DFT results

According to r2SCAN+rVV10, P6/mmm BaAg5(10-10) on C2/m TaAs2(10-1) has an interfacial work of separation of 1.63 J/m2, a shortest distance across the interface of 2.50 Å and a contact potential difference Φ(film) − Φ(substrate) of -2.28 eV.

According to r2SCAN+rVV10, a FePt(001) (P4/mmm)/TaC(100) (Fm-3m) junction has an interfacial work of separation of 3.43 J/m2, a shortest distance across the interface of 1.96 Å and a contact potential difference Φ(film) − Φ(substrate) of 0.70 eV.

At the r2SCAN+rVV10 level, a SrHg(111) (Pm-3m)/Zr(0001) (P63/mmc) junction shows an interfacial work of separation of 1.99 J/m2, a shortest distance across the interface of 2.99 Å and a contact potential difference Φ(film) − Φ(substrate) of -1.35 eV.

According to r2SCAN+rVV10, a SrMg(100) (Pm-3m)/Mo2N(001) (I41/amd) junction has an interfacial work of separation of 2.74 J/m2, a shortest distance across the interface of 2.85 Å and a contact potential difference Φ(film) − Φ(substrate) of -0.253 eV.

According to r2SCAN+rVV10, P21/m MoTe2(001) on Fm-3m HfN(100) has an interfacial work of separation of 1.51 J/m2, a shortest distance across the interface of 2.85 Å and a contact potential difference Φ(film) − Φ(substrate) of 2.53 eV.

At the r2SCAN+rVV10 level, P-3m1 SnS2(0001) on P-4m2 InGaSb2(112) [zincblende (110)] shows an interfacial work of separation of 0.197 J/m2, a shortest distance across the interface of 3.40 Å and an interface dipole potential of 0.460 eV.

According to r2SCAN+rVV10, a Sr2SnS4(010) (Ama2)/Sb2Se3(100) (Pnma) junction has an interfacial work of separation of 0.34 J/m2, a shortest distance across the interface of 2.99 Å and an interface dipole potential of -0.39 eV.

According to r2SCAN+rVV10, an Au(111) (Fm-3m)/Cu(111) (Fm-3m) junction has an interfacial work of separation of 2.87 J/m2, a shortest distance across the interface of 2.49 Å and a contact potential difference Φ(film) − Φ(substrate) of 0.344 eV.